{"compound": "Cs3TlMn2Br9", "space_group": "P-3m1", "method": "r²SCAN+U+rVV10", "density of states at the Fermi energy including spin-orbit interaction [per eV per atom]": 0.16}
{"compound": "Hf2Ni9Cu", "space_group": "P4/mmm", "method": "r²SCAN", "density of states at the Fermi energy including spin-orbit interaction [per eV per atom]": 0.56, "cohesive energy with SOC [eV atom⁻¹]": 5.04}
{"compound": "La3Pt8Sn", "space_group": "R3m", "method": "r²SCAN", "density of states at the Fermi energy including spin-orbit interaction [per eV per atom]": 0.55}
{"compound": "La6BiP2S3", "space_group": "C2/m", "method": "r²SCAN+rVV10", "density of states at the Fermi energy including spin-orbit interaction [per eV per atom]": 0.37}
{"compound": "CuAu6Zn3", "space_group": "P21/m", "method": "r²SCAN", "density of states at the Fermi energy including spin-orbit interaction [per eV per atom]": 0.25}
{"compound": "WFePd14", "space_group": "P4/mmm", "method": "r²SCAN", "density of states at the Fermi energy including spin-orbit interaction [per eV per atom]": 0.90}
{"compound": "Zr6Fe2Pt", "space_group": "Immm", "method": "r²SCAN", "density of states at the Fermi energy including spin-orbit interaction [per eV per atom]": 0.82, "cohesive energy with SOC [eV atom⁻¹]": 5.55}
{"compound": "Rh4PtZn2Sn", "space_group": "P4/mmm", "method": "r²SCAN", "density of states at the Fermi energy including spin-orbit interaction [per eV per atom]": 0.45}
{"compound": "NiTe", "space_group": "R-3m", "method": "r²SCAN+rVV10", "density of states at the Fermi energy including spin-orbit interaction [per eV per atom]": 0.69}
{"compound": "Ba2Pt4GaSb3", "space_group": "P-4m2", "method": "r²SCAN", "density of states at the Fermi energy including spin-orbit interaction [per eV per atom]": 0.53}
{"compound": "ScPd7Au4", "space_group": "P-1", "method": "r²SCAN", "density of states at the Fermi energy including spin-orbit interaction [per eV per atom]": 0.34}
{"compound": "Ca2Pt6P", "space_group": "C2/m", "method": "r²SCAN", "density of states at the Fermi energy including spin-orbit interaction [per eV per atom]": 0.42, "cohesive energy with SOC [eV atom⁻¹]": 5.07}
{"compound": "CrPd6Sb", "space_group": "P4/mmm", "method": "r²SCAN", "density of states at the Fermi energy including spin-orbit interaction [per eV per atom]": 0.68}
{"compound": "ScHf2Ir4Zn", "space_group": "R-3m", "method": "r²SCAN", "density of states at the Fermi energy including spin-orbit interaction [per eV per atom]": 0.56, "cohesive energy with SOC [eV atom⁻¹]": 6.29}
{"compound": "Mn2CoPt", "space_group": "P4/mmm", "method": "r²SCAN", "density of states at the Fermi energy including spin-orbit interaction [per eV per atom]": 0.43, "cohesive energy with SOC [eV atom⁻¹]": 4.48}
{"compound": "Ba2Ir3PtSb4", "space_group": "P-4m2", "method": "r²SCAN", "density of states at the Fermi energy including spin-orbit interaction [per eV per atom]": 0.53}
{"compound": "HfCrRuGa", "space_group": "F-43m", "method": "r²SCAN", "density of states at the Fermi energy including spin-orbit interaction [per eV per atom]": 0.02}
{"compound": "Fe2AuAl", "space_group": "P4mm", "method": "r²SCAN", "density of states at the Fermi energy including spin-orbit interaction [per eV per atom]": 0.38}
{"compound": "Ni2RhTe2", "space_group": "P21/m", "method": "r²SCAN", "density of states at the Fermi energy including spin-orbit interaction [per eV per atom]": 0.59}
{"compound": "Zr2Ni9Sn", "space_group": "P4/mmm", "method": "r²SCAN", "density of states at the Fermi energy including spin-orbit interaction [per eV per atom]": 0.16}
{"compound": "Rh4Sn3Bi", "space_group": "Pm", "method": "r²SCAN", "density of states at the Fermi energy including spin-orbit interaction [per eV per atom]": 0.44}
{"compound": "Ta3IrAl2C", "space_group": "Fd-3m", "method": "r²SCAN", "density of states at the Fermi energy including spin-orbit interaction [per eV per atom]": 0.32, "cohesive energy with SOC [eV atom⁻¹]": 7.07}
{"compound": "Sr3Ga2Sn2", "space_group": "Immm", "method": "r²SCAN", "density of states at the Fermi energy including spin-orbit interaction [per eV per atom]": 0.27}
{"compound": "VWCr", "space_group": "I4mm", "method": "r²SCAN", "density of states at the Fermi energy including spin-orbit interaction [per eV per atom]": 0.41, "cohesive energy with SOC [eV atom⁻¹]": 5.22}